Within HSE06, AcIBrF (R3m, #160) is found to have a calculated band gap E_g of 4.54 eV.

Aluminum-vacancy-assisted migration of aluminum-site yttrium in θ-Al2O3 (C2/m, #12) (charge state -3) was studied in HSE06, where its E_mig along [0 1 0] equals 2.98 eV.

BaSc2S4 (barium scandium sulfide) (Cmcm, #63) (300 K) was studied in r²SCAN, where its frequency ω at which the normalized cumulative κ_L reaches 50% equals 56 cm⁻¹ and its frequency ω at which the normalized cumulative κ_L reaches 90% equals 196 cm⁻¹.

Within r²SCAN, Ag3TaO4 (silver tantalum oxide) (C2/c, #15) is found to have a CBM effective mass of 1.40 mₑ.

CsPdBr3 (cesium palladium bromide) (C2/m, #12) was studied in PET-OMat-S (machine-learned potential), where its wavenumber of the lowest-lying optical phonon at the Brillouin zone centre (negative if imaginary) equals 18.20 cm⁻¹.

Within r²SCAN, NaMo3S3 (P63/m) is found to have a nearest-neighbour Mo–S distance of 2.49 Å and a nearest-neighbour Na–S distance of 3.17 Å.

Within r²SCAN+rVV10, ordered GaAs0.8P0.2 (P2_1, #4) is found to have a ρ of 5.13 g cm⁻³, an E_compound − E_competing phases of 13 meV per atom and an atomisation energy per atom of 3.54 eV atom⁻¹.

The Y_Au defect in YAuS2 (yttrium gold sulfide) (R-3m, #166) was studied in HSE06 (remark: further charges may be stable), where its transition level ε(2+/0) measured from the VBM equals 1.60 eV and its transition level ε(2+/0) measured down from the CBM equals 1.16 eV.

BaSrGaGeN (P2_1/m, #11) (600 K) was studied in r²SCAN+rVV10, where its cubic anharmonic force as a percentage of the harmonic force at classical thermal displacements equals 28, its percentage of the inverse lifetime of heat-carrying phonons due to four-phonon collisions equals 11 and its off-diagonal contribution to lattice thermal conductivity in percent equals 10.

Within r²SCAN, the ordered Hf0.5Zr1.5Ga (111) surface (Fmm2, #42) (top layer Zr, then Ga, Zr and Zr) is found to have an electron work function of 3.59 eV.

A pair of Ga_Ir and Ir_Ga antisite defects in CsCl-type IrGa (Pm-3m, #221) (charge: 0) was studied in r²SCAN, where its energy required to interchange two atoms on nearby lattice sites equals 2.38 eV.

NaY2AgSe4 (sodium yttrium silver selenide) (P2/m, #10) was studied in LDA (remark: doubtful: it includes the strain energy of another functional's geometry), where its formation energy per atom equals -1.42 eV atom⁻¹.